* ScTi2Mn in P63/mmc: r2SCAN meta-GGA volume of the conventional unit cell 147.9 Å³, number of atoms in the cell 8, volume per atom 18.49 Å³
* PdSb4 in Ccce: DFT (PBEsol) volume of the conventional unit cell (20 atoms) 497.1 Å³, volume per atom 24.85 Å³
* cubic MoO3: r2SCAN meta-GGA volume of the conventional unit cell 54.42 Å³, number of atoms in the cell 4
* CsRb2BiF6 in R3: r²SCAN+D3(BJ)-ATM volume of the conventional unit cell (hexagonal axes, Z = 3) 674.4 Å³
* Sn3Si5 in P-43m: PET-OMAD-S (machine-learned potential) volume of the conventional unit cell 199.8 Å³, number of atoms in the cell 8
* InGaAlSb3 in Imm2: PET-MAD-S 1.6+D3(BJ) (machine-learned potential) volume of the conventional unit cell 366.8 Å³, number of formula units Z 2
* B1 CeS: revTPSS volume of the conventional unit cell (Z = 4) 180.7 Å³
* orthorhombic ZnSiN2: DFT (PBEsol) volume of the conventional unit cell 164.5 Å³, number of atoms in the cell 16, volume per atom 10.28 Å³
* α-Nb2C in Pnma: r2SCAN meta-GGA volume of the conventional unit cell (12 atoms) 168.7 Å³
* La5Co2Al3 in Cmcm: r2SCAN meta-GGA volume of the conventional unit cell 1019 Å³, number of formula units Z 4, volume per atom 25.48 Å³
* V5W4Ru in P4/mmm: DFT (PBEsol) volume of the conventional unit cell (Z = 1) 139.7 Å³
* Hg3Ga3TeSe2I3 in P31m: r²SCAN+D3(BJ) volume of the conventional unit cell 370.8 Å³, number of formula units Z 1
* AgHgCdSiS4 in I-4: GAM volume of the conventional unit cell 414.8 Å³, number of atoms in the cell 16
* MgCdSn4O6 in Pm: MACE-MPA-0+D3(BJ) (machine-learned potential) volume of the conventional unit cell 208.4 Å³, number of formula units Z 1
* SrSiO3 in Pm-3m: r2SCAN meta-GGA volume of the conventional unit cell (Z = 1) 48.95 Å³, volume per atom 9.790 Å³
* ZnAl2SnN4 in Pm: DFT (PBEsol) volume of the conventional unit cell (Z = 1) 95.25 Å³
* cubic Pt3Al: DFT-LDA volume of the conventional unit cell (Z = 1) 56.98 Å³
* Na5Li3Ti2S8 in C2/c: r2SCAN meta-GGA volume of the conventional unit cell 1490 Å³, number of formula units Z 4
* V in Im-3m: DFT (PBEsol) volume of the conventional unit cell 25.90 Å³, number of atoms in the cell 2
* Heusler ZrPd2Al in Fm-3m: DFT (PBEsol) volume of the conventional unit cell 260.3 Å³, number of atoms in the cell 16
* InGa3S6 in Pc: r²SCAN+rVV10 volume of the conventional unit cell 448.4 Å³, number of formula units Z 2
* HfSnSSe3 in Pm: r²SCAN+rVV10 volume of the conventional unit cell (Z = 1) 152.2 Å³
* Sr5Sb2PO12 in P-1: DFT (PBEsol) volume of the conventional unit cell (Z = 1) 274.2 Å³
* CaHfSi2 in Amm2: DFT-LDA volume of the conventional unit cell 148.9 Å³, number of atoms in the cell 8, volume per atom 18.62 Å³
* AgLaTe2 in R-3m: r²SCAN+D4 volume of the conventional unit cell (hexagonal axes) 375.4 Å³, number of formula units Z 3
* Co2FeNi6 in C2/m: DFT (PBEsol) volume of the conventional unit cell (18 atoms) 188.6 Å³
* NaICl2 in R-3m: PET-OMat-S (machine-learned potential) volume of the conventional unit cell (hexagonal axes, 12 atoms) 393.2 Å³
* CsTmZnTe3 in Cmcm: r²SCAN+rVV10 volume of the conventional unit cell 836.9 Å³, number of formula units Z 4
* Cs4SrV2O8 in C2: DFT (PBE) volume of the conventional unit cell (Z = 2) 662.1 Å³
* CdInScO4 in R3m: DFT (PBEsol) volume of the conventional unit cell (hexagonal axes, 21 atoms) 288.0 Å³, volume per atom 13.71 Å³
* TiPt3 in I4/mmm: r2SCAN meta-GGA volume of the conventional unit cell (Z = 2) 121.7 Å³
* Mg8Bi in I4/mmm: r²SCAN+D3(BJ) volume of the conventional unit cell (18 atoms) 410.8 Å³, volume per atom 22.82 Å³